Calculated properties

We ran DFT-r2SCAN on Mo55Ni17Ti17Co11 metallic glass (remark: a learned potential made the glass; some cells are partly ordered) and found that its density is 8.84 g/cm³.
We ran PET-OMat-S (machine-learned potential) on NbTa3Si2 in Fmm2 and found that its lowest optical phonon at the zone centre (negative if imaginary) is 94.03 cm⁻¹.